When C₂₈H₂₆CuN₄O₁₀ in P1̄, #2 is calculated with r2SCAN+rVV10, the NN N–Cu separation is 1.97 Å. When Hf₂Cd₂N in P3̄m1, #164 is calculated with LDA, the formation enthalpy is -0.94 eV atom⁻¹. We ran r2SCAN+rVV10 on TaTe₂ in R3̄m, #166 and found that its mean Bader atomic volume of tantalum is 15.7 Å3 and its mean Bader atomic volume of tellurium is 33.6 Å3. We ran r2SCAN on YScCu₂Ge₂ in P3̄m1, #164 and found that its average net Bader charge per Y atom is 1.71 e, its average net Bader charge per Sc atom is 1.58 e, its average net Bader charge per Cu atom is -0.48 e and its average net Bader charge per Ge atom is -1.17 e.